Calculated properties

At the r2SCAN meta-GGA level, ScCo2Sn in Fm-3m shows a mean Bader basin volume (Sc) of 10.1 Å³, a mean Bader basin volume (Co) of 15.2 Å³ and a mean Bader basin volume (Sn) of 19.5 Å³.
According to r2SCAN meta-GGA, ZnGaSn in I4mm has a mean Bader basin volume (Zn) of 16.6 Å³, a mean Bader basin volume (Ga) of 19.2 Å³ and a mean Bader basin volume (Sn) of 24.7 Å³.
At the r2SCAN meta-GGA level, Ba2CuGe2Si in Fmmm, orthorhombic shows a mean Bader basin volume (Ba) of 28.0 Å³, a mean Bader basin volume (Cu) of 20.3 Å³, a mean Bader basin volume (Ge) of 27.5 Å³ and a mean Bader basin volume (Si) of 25.8 Å³.
At the r2SCAN meta-GGA level, the strontium lanthanum tantalum nitride Sr2LaTaN4 in Pmn2_1, orthorhombic shows a mean Bader basin volume (Sr) of 19.3 Å³, a mean Bader basin volume (La) of 22.9 Å³, a mean Bader basin volume (Ta) of 13.2 Å³ and a mean Bader basin volume (N) of 20.4 Å³.